monoclinic Mg2O8V3 (No. 12), (001) in-plane biaxial strain of +1.5% by HSE06 => first-shell V bond distance (max.) 2.172 Å, strain perpendicular to the (001) plane -1.317 %